First-principles data

Formula	Space group	Theory	Remark	Result
SrMnTaO5	C2/c, No. 15	r2SCAN+U	-	volume of the conventional unit cell (32 atoms) 430.7 Å³
AgCuIn	I4/mmm, No. 139	PBEsol+D3(BJ)	-	volume of the unit cell 200.1 Å³; number of atoms in the cell 12
KZn2BO3Cl2	R32, No. 155	r²SCAN	-	volume of the conventional unit cell (hexagonal axes, 27 atoms) 559.5 Å³
CaBi2O4	C2/m, No. 12	r2SCAN+rVV10	-	unit cell volume 236.6 Å³; number of formula units Z 2
WNb3SSe7	P3m1	GFN1-xTB (tight binding)	doubtful: it relaxed to a cell whose proportions differ from the given one's by over 8%	conventional cell volume (12 atoms) 213.7 Å³
ScIr2Al3	P6/mmm, No. 191	PBEsol	-	volume of the conventional unit cell (Z = 1) 96.46 Å³; volume per atom 16.08 Å³
Mn2SnS4	Fd-3m, No. 227	r²SCAN	-	unit-cell volume 1180 Å³; number of formula units Z 8
LiNd3CuHf(SO4)4(TeO3)4	P1, No. 1	r2SCAN+U	-	cell volume (Z = 1) 598.5 Å³
orthorhombic nickel germanide	Pnma, No. 62	MACE-MPA-0 (machine-learned potential)	-	volume of the conventional unit cell (Z = 4) 109.7 Å³
BaMgB2O5	C2, No. 5	r2SCAN+D3(BJ)	-	cell volume (18 atoms) 232.1 Å³
Hf2O3Cl2	C2/m	HSE06	-	volume of the conventional unit cell (14 atoms) 321.4 Å³
In2AlGaN4	Pm	revPBE	-	volume of the conventional unit cell 109.9 Å³; number of formula units Z 1
ScFe	Pm-3m, No. 221	r²SCAN	-	conventional cell volume (Z = 1) 34.05 Å³; volume per atom 17.03 Å³
SrCuSi	P63/mmc	vdW-DF3-opt1	-	unit cell volume (6 atoms) 132.5 Å³; volume per atom 22.09 Å³
CsRbSnF6	P312, No. 149	PBEsol	-	volume of the unit cell (Z = 1) 209.5 Å³
TaMoNb4W6	I4/mmm, No. 139	optB88-vdW	-	unit cell volume 403.8 Å³; number of atoms in the cell 24
demicheleite-(Cl) (bismuth sulfochloride)	Pnma, No. 62	r2SCAN+D4	-	volume of the unit cell 313.1 Å³; number of formula units Z 4
Ta8Sn	I4/mmm, No. 139	r²SCAN	-	unit cell volume (Z = 2) 331.8 Å³; volume per atom 18.43 Å³
La4Mn6O19	I23, No. 197	r2SCAN+U	-	unit cell volume (58 atoms) 676.9 Å³; volume per atom 11.67 Å³
Ta2Ni2Zn3	C2/m, No. 12	PBEsol	-	unit cell volume 192.2 Å³; number of atoms in the cell 14; volume per atom 13.73 Å³
Nb2Al3	I4/mmm, No. 139	r²SCAN	-	conventional cell volume 165.8 Å³; number of formula units Z 2
Hf5Zn	P4/mmm, No. 123	MACE-MPA-0 (machine-learned potential)	-	unit cell volume 125.7 Å³; number of atoms in the cell 6
CsCl-type MnHg	Pm-3m, No. 221	r²SCAN	not the ground state	volume of the conventional unit cell 36.93 Å³; number of formula units Z 1
Ti2CrSi2	P4/mbm, No. 127	SevenNet-0 (machine-learned potential)	-	volume of the conventional unit cell (Z = 2) 142.3 Å³; volume per atom 14.23 Å³
CsTlWO4	Pnma	HSEsol	-	cell volume V 606.8 Å³; number of atoms in the cell 28; volume per atom 21.67 Å³
GeSc2Se2Te2	R-3m, No. 166	rSCAN	-	unit cell volume (hexagonal axes, Z = 3) 631.7 Å³
Ta7Ru	Im-3m, No. 229	PET-OMat-S (machine-learned potential)	-	unit cell volume (Z = 2) 281.2 Å³
FePtSe4	P21/c	r²SCAN	doubtful	unit cell volume (Z = 2) 213.0 Å³
OsNb15N20	Cm, No. 8	r²SCAN	-	volume of the conventional unit cell 806.4 Å³; number of atoms in the cell 72
Cr3Si-type V3Ni	-	PET-OMAD-S (machine-learned potential)	-	volume of the conventional unit cell (Z = 2) 97.51 Å³
Ti2NiZn5	I4/mmm, No. 139	PBEsol	-	unit cell volume 217.8 Å³; number of formula units Z 2
BiMgO2F	P2_1/m, No. 11	r²SCAN	-	cell volume (Z = 2) 147.2 Å³